Computed values

* V₂CoGe (P2₁/m): r²SCAN net magnetic moment 0.00 μB per formula unit
* In₂Al₂C (P3̄m1): r²SCAN net magnetic moment 0.00 μB per formula unit